Calculated properties

formula; symmetry; case; theory; result; lab value
ordered Co2Hf0.5Zr0.5Si2; Cmmm; -; GGA-PBEsol; density of states within about 0.4 eV of the Fermi level 0.559 states/eV per atom; -
InBi2SbTe6; Cm; 2D slab, N = 2 layers; r2SCAN+D3(BJ); cleavage energy 0.32 J/m2; -
niobium tetratelluride; P4/mcc; (110) face, 13.8 Å thick film; HSE; calculated band gap 0.00 eV; bulk NbTe4 (P4/mcc): band gap 0 eV (metallic, no gap)
thorium pyrophosphate; C2/c; -; r2SCAN+rVV10; net magnetic moment 0.00 μB/atom; -
YGa2; P6/mmm; +1.2% biaxial strain in the (0001) plane; PET-OMAD-S (machine-learned potential); lowest optical phonon at the zone centre (negative if imaginary) -30.34 cm⁻¹; -
Ta2AsSe2; R3m; -; r2SCAN+rVV10; "density 9.89 g/cm³; cohesive energy 5.86 eV/atom; states at Fermi level 0.38 per eV per atom"; -
platinum diselenide; P-3m1; using the PtS2 cell parameters; PBE+D3(BJ); "density of states within about 0.2 eV of the Fermi level 0.281 states/eV per atom; mean Fermi velocity 5.347 10⁵ m/s; shear modulus (Hill average) 64.48 GPa; Young's modulus (Hill average) 169.1 GPa; elastic constant C11 273.7 GPa; elastic constant C12 117.4 GPa"; -
VFeO3; P-1; -; r2SCAN+U; "largest atomic moment 3.34 μB; magnetisation 0.00 T; lead of parallel spins over the best other order -15 meV per magnetic atom"; VFeO3 (phase not stated): saturation moment per atom 0.03 μB (4.2 K, at 11 kG, weak net moment, vibrating coil magnetometer)
LaLuO3; P3m1; -; GGA-PBE; static dielectric constant 23.6; LaLuO3 (perovskite, Pnma): static permittivity 22 (single crystal)
CrGdS3; Pnma; -; GGA-PBE; volume 18.3 Å³/atom; -
K2NiSiSe4; P1; -; r2SCAN+rVV10; "density 3.77 g/cm³; energy above competing phases 134 meV/atom; cohesive energy 3.60 eV/atom"; -
hcp La; P63/mmc; at 4 GPa; GGA-PBEsol; calculated band gap 0.00 eV; La (phase not stated) at ambient pressure: band gap 0 eV (a metal, no gap)